Computed values

Compound  Symmetry  observed  Theory  Smallest direct gap in vertex-corrected quasiparticle self-consistent GW [eV]  E_g (QSGW with vertex corrections) [eV]
S  P3221  S (Fddd): band gap 2.6 eV (300 K)  QSGW with the vertex  3.70  3.59